{"formula": "Ba1 Ge1 K1 P2", "sg": "Fmmm", "xc": "r2SCAN+rVV10", "total spin moment [μB per formula unit]": 0.00}